Simulation summary

CrSbSe3 (Pnma), at 600 K
functional: r²SCAN+rVV10
phonon frequency below which 50% of the heat is carried: 42 1/cm
phonon frequency below which 90% of the heat is carried: 122 1/cm

AlCrW2O8 (P2/c), at 600 K
functional: r²SCAN+U
phonon frequency below which 50% of the heat is carried: 74 1/cm
phonon frequency below which 90% of the heat is carried: 262 1/cm

Nb3Al2C (P4132), at T = 600 K
functional: r2SCAN
phonon frequency below which 50% of the heat is carried: 91 1/cm
phonon frequency below which 90% of the heat is carried: 170 1/cm

PbO2 (C2/m), at T = 600 K
functional: r2SCAN
phonon frequency below which 50% of the heat is carried: 50 1/cm
phonon frequency below which 90% of the heat is carried: 170 1/cm

InN (F-43m), at 300 K
functional: r2SCAN
phonon frequency below which 50% of the heat is carried: 94 1/cm
phonon frequency below which 90% of the heat is carried: 162 1/cm

IrO2 (P42/mnm), at 600 K
functional: r2SCAN
phonon frequency below which 50% of the heat is carried: 133 1/cm
phonon frequency below which 90% of the heat is carried: 240 1/cm

CdSiP2 chalcopyrite, at T = 300 K
functional: r2SCAN
phonon frequency below which 50% of the heat is carried: 37 1/cm
phonon frequency below which 90% of the heat is carried: 82 1/cm

La3CuSiS7 (P63), at T = 300 K
functional: r2SCAN
phonon frequency below which 50% of the heat is carried: 40 1/cm
phonon frequency below which 90% of the heat is carried: 96 1/cm